Simulation summary

1. Ta$_2$Si (I4/mcm): r2SCAN, quasi-harmonic to first order direction-averaged linear expansion coefficient α$_L$(300 K) computed with the r2SCAN functional 5.5 ppm/°C, r2SCAN average linear TEC in the range 300–1000 K 6.0 ppm/°C, mode-averaged Grüneisen parameter at 300 K calculated with the r²SCAN functional 1.60, thermal pressure coefficient αK_T at 300 K calculated with r²SCAN 3.75 MPa/K